Computed values

YbIr2Si2 (I4/mmm) / r2SCAN meta-GGA / formation energy per atom: -1.1 eV atom⁻¹
Y3ScAl4 (P4/mmm, no. 123) / r2SCAN meta-GGA / formation energy per atom: -0.4 eV atom⁻¹
Fr2KInSb2 (Ibam, no. 72) / r2SCAN+rVV10 / formation energy per atom: -0.6 eV atom⁻¹
Ca2Pd4As3Sb (P-4m2) / r2SCAN+SOC / formation energy per atom: -0.8 eV atom⁻¹
Ba4Cu2Au (P1, no. 1), P1 order / BEEF-vdW (remark: doubtful: it includes the strain energy of another functional's geometry) / formation energy per atom: -0.2 eV atom⁻¹
Sc2CS (R-3m, no. 166) / HSE06 hybrid DFT (remark: doubtful: it includes the strain energy of another functional's geometry) / formation energy per atom: -1.5 eV atom⁻¹
Ba2NiCu (Amm2, no. 38) / DFT (PBEsol) / formation energy per atom: 0.1 eV atom⁻¹
Ga4P2AsSb (Pmm2, no. 25) / HSE06 hybrid DFT / formation energy per atom: -0.4 eV atom⁻¹
InAl2TiO6 (R-3, no. 148) / r2SCAN+U / formation energy per atom: -2.9 eV atom⁻¹
Os(NH3)4(NO)Cl3 (I4mm, no. 107) / r2SCAN+rVV10 / formation energy per atom: -0.6 eV atom⁻¹
Ca3Cu9Al2 (Immm, no. 71) / r2SCAN meta-GGA / formation energy per atom: -0.1 eV atom⁻¹
La4In3Ga (P4/mmm, no. 123) / r2SCAN meta-GGA / formation energy per atom: -0.6 eV atom⁻¹